Calculated properties

Compound  Symmetry  Case  Functional  Remark  Barrier to splitting adsorbed NH3 in r2SCAN [eV]  Transition-state energy for splitting NH3 in r2SCAN [eV]
Y3TaN4  C2/m  (31-1) surface  r2SCAN  on (31−1), N next to Y, H to N and Y  0.53  -0.25